Al2O5Zr (Pmmn) | r2SCAN meta-GGA | unit-cell volume: 170.6 Å³ | number of atoms in the cell: 16
AsCNb2 MAX phase | rev-vdW-DF2 | unit-cell volume (8 atoms): 114.4 Å³ | volume per atom: 14.30 Å³
S7TeZr4 (Cm) | rVV10 | unit-cell volume: 591.2 Å³ | number of formula units Z: 2
ReTe4W (P-1) | r2SCAN+D3(BJ) | unit-cell volume: 311.3 Å³ | number of atoms in the cell: 12 | volume per atom: 25.94 Å³
B3N8P3 (P-4) | HSE06 hybrid DFT | unit-cell volume: 110.6 Å³ | number of atoms in the cell: 14
NiSi3Y (Cmmm) | rev-vdW-DF2 | unit-cell volume (20 atoms): 325.2 Å³
Ru2TaZr (Fm-3m) | AM05 | unit-cell volume (Z = 4): 257.3 Å³
NaCl-type AmO | r2SCAN meta-GGA | unit-cell volume: 128.2 Å³ | number of atoms in the cell: 8